DFT (PBE) run on LaSbTe [P4/nmm] finished: net spin moment = 0.00 μ_B/atom
DFT (r2SCAN) run on Na2Al2Sb2O7 [P-3] finished: net spin moment = 0.00 μ_B/atom
DFT (r2SCAN) run on Hg26Pb15Se11 [P4/mmm] finished: net spin moment = 0.00 μ_B/atom
r2SCAN+U+rVV10 run on KMnCl3 [P63/mmc] finished: net spin moment = 0.00 μ_B/atom
r2SCAN+D3 run on magnesium scandium sulfide thiospinel finished: net spin moment = 0.00 μ_B/atom
r2SCAN+rVV10 run on Hg2NI [Fd-3m] finished: net spin moment = 0.00 μ_B/atom
r2SCAN+rVV10 run on Lu2PI2 [P-3m1] finished: net spin moment = 0.00 μ_B/atom
DFT (PBE) run on CoRuF6 [P312] finished: net spin moment = 0.62 μ_B/atom
DFT (r2SCAN) run on Y3Mn3Ga2Ge [P-62m] finished: net spin moment = 0.00 μ_B/atom
DFT (r2SCAN) run on Ti2V2Mo5C9 [P-6m2] finished: net spin moment = 0.00 μ_B/atom
DFT (PBE) run on LiBeB [P21/m] finished: net spin moment = 0.00 μ_B/atom
r2SCANh run on lithium magnesium nitride [Pnma] finished: net spin moment = 0.00 μ_B/atom